Computed values

Formula  Symmetry  Functional  Unit cell volume [Å³]  Number of formula units Z
Ba2HfPbO6  I4/m  SevenNet-l3i5 (machine-learned potential)  311.8  2